First-principles data

Compound & Space group & Theory & Remark & Result \\
\hline
ZrSbH & P4/nmm & r²SCAN+rVV10 & - & total spin moment 0.00 μB per formula unit \\
hexagonal Fe4GaInN2 & P-6m2 & DFT (LDA) & - & net moment 0.49 μB/formula unit \\
sulvanite-type Cu3NbS4 & - & r²SCANh & - & total spin moment 0.00 μB/formula unit \\
GdRbO2 & R-3m & DFT-r2SCAN & other calculations of this phase find no net moment & total magnetic moment per formula unit 7.0 μB \\
B2 AlNi & - & revTPSS & - & net moment 0.00 μB/formula unit \\
CrVO4-type FeO4P & - & r²SCAN+U & - & net moment 0.00 μB/formula unit \\
monoclinic CaCr2O6 & C2/m & DFT-r2SCAN & other calculations of this phase find no net moment & net magnetic moment per formula unit 2.00 μB \\
pyrite-type RhSe2 & Pa-3 & DFT-PBEsol & - & magnetic moment 0.00 μB per formula unit \\
rhombohedral AlIr2Y & R-3m & DFT-PBEsol & - & magnetic moment 0.00 μB per formula unit \\
BaAgP & P-6m2 & HSEsol & - & total spin moment 0.00 μB/formula unit \\
tetragonal RhSi3Tb & I4mm & DFT-PBE & other calculations of this phase find no net moment & net moment 5.82 μB per formula unit \\
monoclinic AsLuP4 & P2_1/m & r²SCAN+rVV10 & - & net moment 0.00 μB per formula unit \\
monoclinic AgMn3O12V4 & C2/m & DFT-r2SCAN & another spin order may be lower & total spin moment 18.0 μB per formula unit \\
cubic Fe5O12Tb3 & Ia-3d & DFT-r2SCAN & 4f moments left out & magnetic moment 5.0 μB per formula unit \\
rock-salt DySe & - & HISS & other calculations of this phase find no net moment & net magnetic moment per formula unit 4.04 μB \\
CaMnAl2O6 & P212121 & r²SCAN+U & the magnetic order is undecided & net moment 0.00 μB/formula unit \\